## CoFePt2 (space group P4/mmm)
PBEsol results
remark: not the ground state
volume of the unit cell (Z = 1): 52.12 Å³
volume per atom: 13.03 Å³

## GaIn4N6Sc (space group C2/m)
HSE06 results
unit-cell volume (Z = 2): 282.8 Å³
volume per atom: 11.79 Å³

## CdK2O4Sn (space group C2)
r²SCAN+rVV10 results
conventional cell volume: 274.4 Å³
number of atoms in the cell: 16
volume per atom: 17.15 Å³

## As2IrLaZn (space group P4/nmm)
r2SCAN results
volume of the unit cell: 197.3 Å³
number of atoms in the cell: 10

## CoPdAs (space group P4/nmm)
PET-OMat-S (machine-learned potential) results
unit-cell volume: 84.33 Å³
number of formula units Z: 2
volume per atom: 14.05 Å³

## WMnP2 (space group P-3m1)
r2SCAN results
cell volume V (Z = 1): 55.12 Å³

## AgBi2Sc3Se8 (space group R3m)
r2SCAN results
cell volume (hexagonal axes, Z = 3): 1158 Å³

## Ge2SbTa (space group P3m1)
r²SCAN+D3(BJ) results
unit cell volume (12 atoms): 292.1 Å³

## Br6SbY (space group C2)
r²SCAN+rVV10 results
volume of the conventional unit cell (16 atoms): 545.1 Å³

## RuZrMo4N6 (space group P3m1)
PBE results
unit-cell volume (Z = 1): 124.7 Å³

## CN5Ti3V3 (space group P3m1)
PBEsol results
cell volume V: 107.4 Å³
number of atoms in the cell: 12
volume per atom: 8.952 Å³

## BaITe (space group P21/c)
r²SCAN+rVV10 results
unit-cell volume (Z = 4): 472.0 Å³

## ferric oxide (space group R-3c)
CHGNet 0.3.0 (machine-learned potential) results
cell volume V (hexagonal axes, 30 atoms): 320.1 Å³

## CrH2 (space group Fm-3m)
MACE-MPA-0 (machine-learned potential) results
remark: not the ground state
unit cell volume: 69.24 Å³
number of atoms in the cell: 12
volume per atom: 5.770 Å³

## CNNb2Ti6 (space group Fm-3m)
r²SCAN+SOC results
volume of the conventional unit cell (40 atoms): 590.0 Å³

## Mn3WO6 (space group R-3)
r²SCAN+U results
unit cell volume (hexagonal axes): 717.0 Å³
number of formula units Z: 6